ordered Cs0.5Rb0.5VN2 [F-43m] by PET-OMAD-S (machine-learned potential) (remark: without LO-TO splitting) → top optical phonon 1059 cm⁻¹
NbMgI4 [R-3m] by r2SCAN+D3(BJ) (remark: doubtful: a missing or small moment may come from starting with too little spin, or none) → density of states within about 0.2 eV of the Fermi level 0.453 states/eV per atom
hexagonal La2O3, iridium dopant on a lanthanum site by r2SCAN with HSE06 band edges → unpaired electrons (charge +4) 2, unpaired electrons (charge +3) 3, unpaired electrons (charge +2) 2, unpaired electrons (charge +1) 3, unpaired electrons (charge 0) 2, unpaired electrons (charge -1) 1
Na2SnS2F2 [R-3m] by DFT (r2SCAN) → density 3.25 g/cm³, energy above competing phases 99 meV/atom, cohesive energy 3.67 eV/atom
(100)-oriented MgCs2Cl4 surface [Pnma], outermost layer Cs, subsurface half a plane of Cl and Cs, from the bulk band edges by hybrid DFT (HSE06) → surface ionization energy 6.86 eV
SrBaSi [F-43m], temperature: 300 by r2SCAN+rVV10 → lattice thermal conductivity in its best direction at 300 K by the Boltzmann equation in r2SCAN 4.01 W/(m K), mean lattice thermal conductivity with one isotope of each element at 300 K by the Boltzmann equation in r2SCAN 4.03 W/(m K), share of the heat-carrying phonons' scattering that is by four-phonon collisions in r2SCAN with dispersion forces at 300 K 9.0 %, free path beyond which half of the heat is carried at 300 K by the Boltzmann equation in r2SCAN 42.8 nm, lattice thermal conductivity along a at 300 K by the Boltzmann equation in r2SCAN 4.01 W/(m K), lattice thermal conductivity along b at 300 K by the Boltzmann equation in r2SCAN 4.01 W/(m K)
Al7CoTa2Ti2 [Imm2] by PBEsol+DMFT → largest lasting moment of a d shell in the paramagnet 0.460 μB, largest instantaneous moment of a d shell 1.634 μB
(110)-oriented HfSc2Mg surface [P4/mmm], 9.0 Å thin film by DFT (r2SCAN) → density of states within about 0.2 eV of the Fermi level 1.040 states/eV per atom
Zr5CSb3 [P63/mcm] by DFT (r2SCAN) → theoretical band gap 0.00 eV
(113)-oriented InNiY2Ge5 surface [Amm2], non-spin-polarized by DFT (r2SCAN) → surface energy 0.89 J/m²
(110)-oriented ordered CuInSe0.5S1.5 surface [C2], outermost layer Cu, subsurface S, from the bulk band edges by hybrid DFT (HSE06) → surface ionization energy 5.93 eV
Ir3Ni2Co [C2/m] by DFT (r2SCAN) → quadrupole coupling size (Ni) 2.99 MHz, highest NQR line (Ni) 1.69 MHz